DFT results

Sr4AgGa3 in Pmm2 by r2SCAN -> ħω_p (intraband, unscreened) 2.78 eV, minimum unscreened plasma energy over polarizations 1.47 eV, lowest-energy plasmon 10.19 eV, negative of the ratio of the real to the imaginary part of the permittivity at 633 nm 0.33, solar absorptance of an opaque sample 45 %, visible light transmittance of a 10 nm film 42 %
Y4AsPSe2 in P2/m by r2SCAN -> ħω_p (intraband, unscreened) 4.51 eV, minimum unscreened plasma energy over polarizations 4.00 eV, lowest-energy plasmon 1.76 eV, extent of the optically clear region above the plasmon energy 0.40 eV, solar absorptance of an opaque sample 55 %, visible light transmittance of a 10 nm film 78 %
CaPt5B2 in Immm by r2SCAN -> ħω_p (intraband, unscreened) 4.71 eV, minimum unscreened plasma energy over polarizations 4.06 eV, lowest-energy plasmon 14.78 eV, negative of the ratio of the real to the imaginary part of the permittivity at 633 nm 0.06, solar absorptance of an opaque sample 42 %, visible light transmittance of a 10 nm film 19 %
YCuGa5 in P4/mmm by r2SCAN -> ħω_p (intraband, unscreened) 6.47 eV, minimum unscreened plasma energy over polarizations 5.72 eV, lowest-energy plasmon 14.15 eV, negative of the ratio of the real to the imaginary part of the permittivity at 633 nm 0.34, solar absorptance of an opaque sample 27 %, visible light transmittance of a 10 nm film 13 %
Ba2Au15Sn2 in R-3m by r2SCAN -> ħω_p (intraband, unscreened) 3.78 eV, minimum unscreened plasma energy over polarizations 3.10 eV, negative of the ratio of the real to the imaginary part of the permittivity at 633 nm 0.68, solar absorptance of an opaque sample 34 %, visible light transmittance of a 10 nm film 36 %, width of the photon-energy range with hyperbolic dispersion 0.00 eV
Sc2RhPtGa4 in Amm2 by r2SCAN -> ħω_p (intraband, unscreened) 4.58 eV, minimum unscreened plasma energy over polarizations 4.07 eV, lowest-energy plasmon 14.56 eV, negative of the ratio of the real to the imaginary part of the permittivity at 633 nm 0.13, solar absorptance of an opaque sample 43 %, visible light transmittance of a 10 nm film 29 %
Sr2RhGe2 in C2/m by r2SCAN -> ħω_p (intraband, unscreened) 2.59 eV, minimum unscreened plasma energy over polarizations 1.67 eV, lowest-energy plasmon 12.80 eV, solar absorptance of an opaque sample 54 %, visible light transmittance of a 10 nm film 34 %, width of the photon-energy range with hyperbolic dispersion 0.00 eV
Y8GeSe4S3 in R-3m by r2SCAN -> ħω_p (intraband, unscreened) 3.85 eV, minimum unscreened plasma energy over polarizations 3.07 eV, lowest-energy plasmon 17.09 eV, negative of the ratio of the real to the imaginary part of the permittivity at 633 nm 0.43, solar absorptance of an opaque sample 46 %, visible light transmittance of a 10 nm film 65 %